Simulation summary

crystal, space group, method, result
YbCmSe3, Cmcm, r²SCAN+rVV10, net moment 6.14 μB per formula unit; magnetisation 0.56 T; spin polarisation at Fermi level 73 %
Sr2BiCmO6, P21/c, r²SCAN, net moment 0.00 μB per formula unit